First-principles data

formula  space group  method  result
LaNi₂Si₂  #129  PET-MAD-S 1.6 (machine-learned potential)  unit cell volume 160.1 Å³; number of atoms in the cell 10
BaInSb  #62  PET-OMAD-S (machine-learned potential)  unit cell volume (Z = 4) 424.5 Å³
TaO₂(NO₃)  #67  r2SCAN+rVV10  unit cell volume 463.1 Å³; number of formula units Z 4
Y₃InN  #221  DFT-HSE06  unit-cell volume 110.7 Å³; number of formula units Z 1
Nb₂Mo₂AgCu₃  #99  PET-OMat-S (machine-learned potential)  unit-cell volume (8 atoms) 124.3 Å³
WFeRu2  P4/mmm  DFT-r2SCAN  conventional cell volume 54.80 Å³; number of atoms in the cell 4
Cs₂CdGeTe₄  #121  PET-MAD-S 1.6 (machine-learned potential)  unit cell volume 625.6 Å³; number of atoms in the cell 16; volume per atom 39.10 Å³
Nb₅Ru₄B  #10  DFT-r2SCAN  unit cell volume 1191 Å³; number of atoms in the cell 80
MgRhIr₂AlGe  #62  DFT-r2SCAN  cell volume (24 atoms) 331.4 Å³; volume per atom 13.81 Å³
CdAu₂Br₄  #121  r2SCAN+rVV10  conventional cell volume (Z = 2) 412.7 Å³
Ga₃AlNAs₃  #8  DFT-PBE  unit cell volume (16 atoms) 322.6 Å³
InSeI  C2/m  r2SCAN+D3(BJ)  volume of the unit cell 416.5 Å³; number of formula units Z 4; volume per atom 34.71 Å³
YMg₅Pt₆Sn₃  #157  DFT-PBE  volume of the conventional unit cell 300.9 Å³; number of atoms in the cell 15; volume per atom 20.06 Å³
RbAuS  #63  DFT-PBEsol  volume of the unit cell 351.5 Å³; number of atoms in the cell 12
perovskite LaZrO₂N  -  DFT-r2SCAN  cell volume (20 atoms) 281.6 Å³
Sr₃Ca₅Ni  #156  DFT-r2SCAN  conventional cell volume 774.4 Å³; number of formula units Z 2